DFT results

Within r²SCAN, cubic NiP2 in Pa-3 is found to have a density of 4.989 g/cm³, a mean distance to the nearest neighbour of 2.203 Å, a lattice constant a of 5.436 Å and a mean distance from the Ni site to its 6 nearest neighbours of 2.272 Å. Experimentally, it has a density of 4.7 g/cm³ (pyrite) and a = 5.483 Å (pyrite, 298 K).
Ba2 Cr1 O4 in Pnma, orthorhombic was studied in r2SCAN+U (remark: elastically unstable), where its density equals 5.47 g/cm³.
Within r²SCAN, amorphous Ni60B40 (remark: a learned potential made the glass) is found to have a density of 7.593 g/cm³, a mean coordination of 11.3, a mean bond length of 2.280 Å and a formation energy of -0.165 eV/atom.
Within a learned potential, amorphous Si44Al34Mg22 oxide is found to have a density of 2.582 g/cm³, a number density of 77.111 atoms/nm³ and a mean coordination of the cations of 4.272.
Within r2SCAN+rVV10, non-crystalline Hf24.9Sc10.2O65 (remark: a learned potential made the glass) is found to have a density of 8.199 g/cm³, a Young's modulus of 151 GPa, a mean coordination of the cations of 6.41, a mean bond length of 2.118 Å and a formation energy of -3.76 eV/atom.
Within r2SCAN+rVV10, non-crystalline Nb14.5Ti10.5Te5.9O69.1 (remark: a learned potential made the glass) is found to have a density of 4.504 g/cm³, a Young's modulus of 82.000 GPa, a mean coordination of the cations of 5.355, a mean bond length of 1.958 Å and a formation energy of -2.674 eV/atom.
Within r²SCAN, Ge2 Mg1 Tb2 in P4/mbm, tetragonal is found to have a density of 7.21 g/cm³, an energy above competing phases of -29 meV/atom and a states at Fermi level of 0.26 per eV per atom.
Mn4FeAl5 in P4/mmm was studied in r²SCAN, where its density equals 4.99 g/cm³, its energy above competing phases equals 12 meV/atom, its cohesive energy equals 3.85 eV/atom and its states at Fermi level equals 0.46 per eV per atom.
In1 Mn2 Pd4 Sb1 in R-3m, rhombohedral was studied in r²SCAN, where its density equals 9.78 g/cm³, its energy above competing phases equals 22 meV/atom, its cohesive energy equals 3.99 eV/atom and its states at Fermi level equals 0.37 per eV per atom.
Within r²SCAN, B5 C3 N4 in R-3m, rhombohedral is found to have a density of 2.10 g/cm³, an energy above competing phases of 84 meV/atom and a cohesive energy of 6.93 eV/atom.
Within r²SCAN, Al11 Mn4 in P-1, triclinic is found to have a density of 4.03 g/cm³, an energy above competing phases of 8 meV/atom, a cohesive energy of 3.72 eV/atom and a states at Fermi level of 0.30 per eV per atom.
Within r2SCAN+rVV10, Rh1 Sb1 Si1 in P4/nmm, tetragonal is found to have a density of 7.97 g/cm³, an energy above competing phases of 250 meV/atom, a cohesive energy of 4.81 eV/atom and a states at Fermi level of 0.45 per eV per atom.
As3 Ga1 In3 Sb1 in Amm2, orthorhombic was studied in r²SCAN, where its density equals 5.523 g/cm³, its mean distance to the nearest neighbour equals 2.576 Å, its lattice constant a equals 4.329 Å, its lattice constant b equals 8.633 Å, its lattice constant c equals 12.24 Å and its mean distance from the As site to its 4 nearest neighbours equals 2.623 Å.
Within r²SCAN, Ca2ScAlO5 in Ima2 is found to have a density of 3.38 g/cm³, an energy above competing phases of 40 meV/atom and a cohesive energy of 6.30 eV/atom.
Mn2 O7 W1 in P21/c, monoclinic was studied in r2SCAN+U+rVV10, where its density equals 6.57 g/cm³ and its energy above competing phases equals 68 meV/atom.
non-crystalline Ge27.6Al4.1Ti2.4O66 was studied in r2SCAN+rVV10 (remark: a learned potential made the glass), where its density equals 3.601 g/cm³, its Young's modulus equals 48.894 GPa, its mean coordination of the cations equals 4.103, its mean bond length equals 1.761 Å and its formation energy equals -1.953 eV/atom.